{"formula": "MgPbO2I2", "sg": "Pmm2", "xc": "PBE+D3(BJ)", "conventional cell volume [Å³]": 143.2, "number of atoms in the cell": 6}
{"formula": "L12 Ni3Al", "xc": "PET-OMat-S (machine-learned potential)", "conventional cell volume (Z = 1) [Å³]": 44.92}
{"formula": "VW2CN2", "sg": "C2", "xc": "r²SCAN", "conventional cell volume [Å³]": 116.7, "number of atoms in the cell": 12}
{"formula": "SrNiAuGa", "sg": "R3m", "xc": "MACE-MPA-0 (machine-learned potential)", "conventional cell volume (hexagonal axes, 12 atoms) [Å³]": 268.3, "volume per atom [Å³]": 22.36}
{"formula": "BaSr5O6", "sg": "C2/m", "xc": "r²SCAN", "conventional cell volume (24 atoms) [Å³]": 428.4}
{"formula": "C14H14Cl2N2O4Pt", "sg": "C2/c", "xc": "r2SCAN+D3(BJ)", "conventional cell volume (148 atoms) [Å³]": 1577}
{"formula": "K2NaRhCl6", "sg": "P-3m1", "xc": "HSEsol", "conventional cell volume (10 atoms) [Å³]": 273.0}
{"formula": "Nb4CuGa", "sg": "I422", "xc": "HSE", "conventional cell volume (12 atoms) [Å³]": 197.4}
{"formula": "MgAgAlTe3", "sg": "Cm", "xc": "r²SCAN", "conventional cell volume (12 atoms) [Å³]": 381.1, "volume per atom [Å³]": 31.76}
{"formula": "ordered Cs0.5Rb0.5H", "sg": "R-3m", "xc": "PET-MAD-S 1.6 (machine-learned potential)", "conventional cell volume (hexagonal axes) [Å³]": 351.5, "number of atoms in the cell": 12}
{"formula": "C54-TiSi2", "xc": "AM05", "conventional cell volume [Å³]": 329.8, "number of atoms in the cell": 24}
{"formula": "Cd3Sc3As3Se2S", "sg": "Cm", "xc": "SevenNet-l3i5 (machine-learned potential)", "conventional cell volume [Å³]": 694.6, "number of formula units Z": 2, "volume per atom [Å³]": 28.94}
{"formula": "tetradymite-type Sb2SeTe2", "xc": "r2SCAN+D4", "conventional cell volume (hexagonal axes, 15 atoms) [Å³]": 467.0}
{"formula": "Mg4ZnSSeTe3", "sg": "Cm", "xc": "HSE", "conventional cell volume [Å³]": 577.6, "number of formula units Z": 2}
{"formula": "hcp Tm", "sg": "P63/mmc", "xc": "MS2", "conventional cell volume [Å³]": 57.90, "number of atoms in the cell": 2}
{"formula": "Ag4CdHgSn2S4Se4", "sg": "P1", "xc": "GGA-PBEsol", "conventional cell volume [Å³]": 407.7, "number of formula units Z": 1}
{"formula": "Ti2InN MAX phase", "xc": "LDA", "conventional cell volume [Å³]": 110.0, "number of formula units Z": 2, "volume per atom [Å³]": 13.75}
{"formula": "Zn4Si", "sg": "I-42m", "xc": "LDA", "conventional cell volume [Å³]": 159.7, "number of formula units Z": 2, "volume per atom [Å³]": 15.97}
{"formula": "In3NPAs", "sg": "P3m1", "xc": "GGA-PBE", "conventional cell volume (6 atoms) [Å³]": 144.2, "volume per atom [Å³]": 24.04}
{"formula": "Cu3Ag", "sg": "I4/mmm", "xc": "mBEEF", "conventional cell volume (Z = 2) [Å³]": 103.5, "volume per atom [Å³]": 12.93}
{"formula": "RbTlAu2I4", "sg": "I222", "xc": "r2SCAN+D3(BJ)", "conventional cell volume (Z = 2) [Å³]": 618.2}
{"formula": "ordered In0.5Ga0.25Al0.25Sb", "sg": "P-42m", "xc": "PET-OMAD-S (machine-learned potential)", "conventional cell volume (8 atoms) [Å³]": 253.0}
{"formula": "AgCu2AuSn2", "sg": "I4mm", "xc": "HSE", "conventional cell volume (12 atoms) [Å³]": 220.9}
{"formula": "TiWB2", "sg": "Amm2", "xc": "r²SCAN", "conventional cell volume [Å³]": 81.92, "number of atoms in the cell": 8}
{"formula": "ordered W0.5Mo0.5Si2", "sg": "Cmme", "xc": "GGA-PBEsol", "conventional cell volume (24 atoms) [Å³]": 319.3}
{"formula": "KTlGe2Br6", "sg": "R3", "xc": "r²SCAN", "conventional cell volume (hexagonal axes) [Å³]": 1087, "number of atoms in the cell": 30, "volume per atom [Å³]": 36.23}
{"formula": "Ho4Ni3Zn", "sg": "Pmm2", "xc": "r²SCAN", "conventional cell volume [Å³]": 160.2, "number of atoms in the cell": 8}
{"formula": "CaAl2Si2-type BaCd2As2", "sg": "P-3m1", "xc": "revPBE", "conventional cell volume [Å³]": 145.5, "number of atoms in the cell": 5}
{"formula": "LaLuCl2Br4", "sg": "C2", "xc": "optB88-vdW", "conventional cell volume (16 atoms) [Å³]": 543.9}
{"formula": "TaNi5", "sg": "F-43m", "xc": "r²SCAN", "conventional cell volume (Z = 4) [Å³]": 276.8}
{"formula": "alpha-cristobalite GeO2", "xc": "GGA-PBEsol", "conventional cell volume (12 atoms) [Å³]": 178.2}
{"formula": "La3Si2CO9F3", "sg": "Amm2", "xc": "GGA-PBEsol", "conventional cell volume [Å³]": 467.3, "number of formula units Z": 2}